First-principles data

Calculations on R-3m YOF(0001) on Fm-3m Cs2PbCl6(111) with r2SCAN+rVV10 with HSE06 band edges yield a VBO (YOF − Cs<sub>2</sub>PbCl<sub>6</sub>) of 0.44 eV and a CBO (YOF − Cs<sub>2</sub>PbCl<sub>6</sub>) of 4.67 eV.
With r2SCAN+rVV10 with HSE06 band edges, we obtain for the MgBr<sub>2</sub>(0001)/Te(10-10) interface a VBO (MgBr<sub>2</sub> − Te) of -3.30 eV and a CBO (MgBr<sub>2</sub> − Te) of 1.75 eV.
With r2SCAN+rVV10 with HSE06 band edges, we obtain for P-3m1 La2O3(0001) on P63mc AlN(10-10), fit 2 a VBO (La<sub>2</sub>O<sub>3</sub> − AlN) of -0.502 eV and a CBO (La<sub>2</sub>O<sub>3</sub> − AlN) of -0.872 eV.
Calculations on the cubic HfO<sub>2</sub>(111)/MgI<sub>2</sub>(0001) interface with r2SCAN+rVV10 with HSE06 band edges yield a VBO (HfO<sub>2</sub> − MgI<sub>2</sub>) of -1.09 eV and a CBO (HfO<sub>2</sub> − MgI<sub>2</sub>) of 0.202 eV.
Calculations on P63mc GaN(11-20) on Fm-3m HfO2(110), fit 3 with r2SCAN+rVV10 with HSE06 band edges yield a VBO (GaN − HfO<sub>2</sub>) of 1.56 eV and a CBO (GaN − HfO<sub>2</sub>) of -0.675 eV. In the lab, the interface of GaN with HfO2 shows a valence band offset of 0.5 eV (GaN's edge is the higher, ALD film, XPS) and a conduction band offset of 0.9 eV (HfO2's edge is the higher, PEALD HfO2, XPS).
Calculations on P4mm BaTiO3(100) on I4/mmm SnF4(001) with r2SCAN+rVV10 with HSE06 band edges yield a VBO (BaTiO<sub>3</sub> − SnF<sub>4</sub>) of 4.35 eV and a CBO (BaTiO<sub>3</sub> − SnF<sub>4</sub>) of 2.09 eV.
Calculations on the SnS<sub>2</sub>(0001)/MoO<sub>3</sub>(100) interface with r2SCAN+rVV10 with HSE06 band edges yield a VBO (SnS<sub>2</sub> − MoO<sub>3</sub>) of 2.13 eV and a CBO (SnS<sub>2</sub> − MoO<sub>3</sub>) of 1.21 eV.
Calculations on the Sr<sub>2</sub>ZnN<sub>2</sub>(001)/InAs(100) interface with r2SCAN+rVV10 with HSE06 band edges yield a VBO (Sr<sub>2</sub>ZnN<sub>2</sub> − InAs) of 0.272 eV and a CBO (Sr<sub>2</sub>ZnN<sub>2</sub> − InAs) of 1.60 eV.